First-principles data

When Ni3CuSi6 (R-3m) is calculated with r2SCAN, the intensity reflection coefficient at 450 nm is 46 %, the intensity reflection coefficient at 550 nm is 48 %, the intensity reflection coefficient at 633 nm is 50 % and the intensity reflection coefficient at 650 nm is 50 %.
When Cu4 Mg3 Y2 (C2/m, no. 12) is calculated with r2SCAN, the second-order elastic constant C$_{44}$ is 38.4 GPa, the second-order elastic constant C$_{55}$ is 17.1 GPa, the second-order elastic constant C$_{66}$ is 45.9 GPa, the second-order elastic constant C$_{15}$ is 1.4 GPa, the second-order elastic constant C$_{25}$ is -0.5 GPa and the second-order elastic constant C$_{35}$ is -5.3 GPa.
We ran r²SCAN+rVV10 on F6 Hg3 S2 Te1 (P$\bar{3}$m1, no. 164) and found that its n-type DOS effective mass is 4.0 m0, its effective density of states in the conduction band at 300 K is 2e+20 per cm³, its energy difference between the first and second conduction bands is 1.47 eV, its effective mass (holes) is 1.7 m0, its m$_h$* (DOS) is 2.6 m0 and its 300 K effective density of valence-band states N$_V$ is 1.1e+20 per cm³.
We ran r²SCAN+rVV10 on C$_{11}$H$_{16}$Cl$_3$N$_5$Pd (P$\bar{1}$, no. 2) and found that its convex hull distance ΔE$_{hull}$ is 199 meV per atom, its E$_{coh}$ is 4.50 eV per atom and its mass per unit volume is 1.98 g/cm3.